Within PBEsol, PdNiGe [P63/mmc] is found to have a cell volume (6 atoms) of 78.02 Å³ and a volume per atom of 13.00 Å³.
Within PBE, K₂SiH₆ [P3̄m1, #164] is found to have a volume of the unit cell of 115.9 Å³ and a number of atoms in the cell of 9.
LaCrTeO6 [P-31c] was studied in r2SCAN+rVV10, where its unit cell volume equals 239.0 Å³ and its number of atoms in the cell equals 18.
Within r²SCAN, SnSi₃ [P3m1, #156] is found to have a cell volume V of 93.80 Å³ and a number of atoms in the cell of 4.
Within r²SCAN, SnIn₇Au₄Rh₂ [Pm, #6] is found to have a volume of the conventional unit cell of 309.6 Å³ and a number of atoms in the cell of 14.
MgAgZn4Al6 [C2/m] was studied in r²SCAN, where its cell volume (Z = 2) equals 385.6 Å³.
Within PBEsol, CuHg2GaS4 [I-42m] is found to have a cell volume (Z = 2) of 345.0 Å³ and a volume per atom of 21.56 Å³.
Within AM05, Zn₃SrBa₂O₆ [C2, #5] is found to have a volume of the unit cell of 387.1 Å³ and a number of atoms in the cell of 24.
Within PBEsol, CdZn3TeSe3 [Pm] is found to have a volume of the conventional unit cell (8 atoms) of 200.2 Å³.
Within MACE-MPA-0 (machine-learned potential), NiCoIn [P63/mmc] is found to have a volume of the unit cell (6 atoms) of 84.54 Å³.
Hg₃ZnSe₂STe [Pm, #6] was studied in Stillinger-Weber (force field), where its cell volume V equals 217.5 Å³ and its number of atoms in the cell equals 8.
Within SevenNet-l3i5 (machine-learned potential), Mg₂Cd₃Te₅ [R3m, #160] is found to have a volume of the unit cell (hexagonal axes) of 1071 Å³, a number of atoms in the cell of 30 and a volume per atom of 35.70 Å³.